First-principles data

- trigonal Mg5BaAs4 (#164): DFT (r2SCAN) highest mode slope 4.7 cm-1/GPa, highest mode Gruneisen parameter 0.87, least Gruneisen parameter of modes from 50 cm-1 0.87, bulk modulus 54 GPa
- orthorhombic Ni5ErSi3 (#62): DFT (r2SCAN) states at the Fermi level 0.43 per eV per atom
- triclinic Zr3PoCl7 (#1): r2SCAN+rVV10 energy above hull 14 meV/atom, cohesive energy 4.59 eV/atom, density 3.88 g/cm³, formation energy with spin-orbit coupling -1.890 eV/atom
- orthorhombic In2IrSc (#63): DFT (r2SCAN) colour CIELAB (L*) 77, colour CIELAB (a*) 0.00, colour CIELAB (b*) -2, colour CIELAB (C*) 2